WLu2O6 (space group P2/c, #13) | hybrid DFT (HSE06) | calculated direct band gap 4.75 eV
GaCr (space group Fd-3m, #227), lattice fixed to that of CrAl | hybrid DFT (HSE06) | largest atomic spin magnetic moment 3.786 μ_B
InTi4N5 (space group P-31m) | DFT (r2SCAN) | ρ_calc 5.54 g cm⁻³ | energy above the lowest-energy combination of other phases 43 meV/atom | cohesive energy per atom 6.06 eV atom⁻¹ | Fermi-level density of states 0.25 per eV per atom
ScNiZnAl (space group F-43m) | DFT (r2SCAN) | elastic tensor component C11 163 GPa | elastic tensor component C12 98.6 GPa | elastic tensor component C44 74.8 GPa
Sc2InBSb4 (space group P-4m2, #115) | DFT (LDA) | mean density of states in a window of roughly ±0.2 eV centred on E_F 0.244 states/eV per atom
Al2AuLa6 (space group P-62m, #189) | DFT (r2SCAN) | mean atomic volume 30.9 Å³ per atom
PtCl3I (space group C2/m, #12), (001)-plane biaxial strain: +2.4% | PET-MAD-S 1.6+D3(BJ) (machine-learned potential) | lowest optical-branch frequency at the BZ center (negative for an imaginary mode) 55.61 cm⁻¹
C7H6N2S3 (space group P2_1/c, #14) | r²SCAN+rVV10 | formation energy relative to the convex hull 179 meV/atom | cohesive energy per atom 4.83 eV atom⁻¹ | ρ_calc 1.71 g cm⁻³